r²SCAN gives LaRuGe<sub>3</sub> (space group Pm-3n, no. 223) a cell volume per atom of 19 Å³ per atom. r²SCAN gives Ag<sub>3</sub>SCl (space group P2<sub>1</sub>, no. 4) a cell volume per atom of 22 Å³ per atom. r²SCAN predicts that SrAlSbO<sub>4</sub> (space group P-1, no. 2) has a cell volume per atom of 15 Å³ per atom. r²SCAN predicts that YbAgMo<sub>2</sub>O<sub>8</sub> (space group I-4, no. 82) has a cell volume per atom of 13 Å³ per atom. r²SCAN predicts that LaAg<sub>2</sub>In<sub>3</sub> (space group Immm, no. 71) has a cell volume per atom of 24 Å³ per atom. r²SCAN gives Y5Cu2Ag (space group I4/mcm) a cell volume per atom of 25 Å³ per atom. MACE-MPA-0 (machine-learned potential) gives ScMn<sub>2</sub>Si<sub>2</sub> (space group I4/mmm, no. 139) a cell volume per atom of 15 Å³ per atom. r²SCAN predicts that WRh<sub>2</sub>Zn<sub>2</sub> (space group Cmmm, no. 65) has a cell volume per atom of 15 Å³ per atom.